Simulation summary

[DFT-PBEsol] trigonal ZrVN in P3m1: unit-cell volume (3 atoms) = 39.09 Å³, volume per atom = 13.03 Å³
[r²SCAN+rVV10] monoclinic Fr2GeSe4 in C2/m: unit-cell volume = 1036 Å³, number of atoms in the cell = 28
[MS0] BeCd2Se3 in P3m1: unit-cell volume (Z = 2) = 297.7 Å³
[DFT-PBE] tetragonal K2Mn5Sn3 in I4/mmm: unit-cell volume (Z = 2) = 488.8 Å³
[DFT-PBEsol] Cu2CaGeS2Se2 in C2: unit-cell volume = 344.8 Å³, number of formula units Z = 2
[DFT-PBEsol] orthorhombic Ca2Zn4AlSn3 in C222 (remark: doubtful: it relaxed to a cell whose proportions differ from the given one's by over 8%): unit-cell volume (Z = 2) = 431.3 Å³
[r²SCAN+SOC] cubic PdCu4Sb in F-43m: unit-cell volume (24 atoms) = 330.9 Å³
[DFT-r2SCAN] cubic Li3La3Sb4 in I-43d: unit-cell volume = 1020 Å³, number of atoms in the cell = 40
[DFT-HSE06] WC-type vanadium mononitride: unit-cell volume (2 atoms) = 16.55 Å³
[PET-MAD-S 1.6 (machine-learned potential)] rhombohedral BaCaF2 in R-3m: unit-cell volume (hexagonal axes) = 319.5 Å³, number of formula units Z = 3
[DFT-r2SCAN] tetragonal NaRh2H7 in I4/mmm: unit-cell volume (20 atoms) = 171.6 Å³, volume per atom = 8.580 Å³
[MACE-MPA-0 (machine-learned potential)] rhombohedral Mn2Ni4MgGa in R-3m: unit-cell volume (hexagonal axes, 24 atoms) = 304.4 Å³
[DFT-r2SCAN] tetragonal Hf2TiCN2 in I4/mmm: unit-cell volume = 135.1 Å³, number of atoms in the cell = 12
[HSE12] tetragonal Ti2Ni in I4/mcm: unit-cell volume (Z = 4) = 174.9 Å³, volume per atom = 14.58 Å³
[PET-MAD-S 1.6 (machine-learned potential)] monoclinic Cd2Zn4STe2Se3 in Cm: unit-cell volume (Z = 2) = 623.9 Å³
[HISS] monoclinic HfZrTi2Ni4Ge4 in Pm: unit-cell volume = 185.2 Å³, number of formula units Z = 1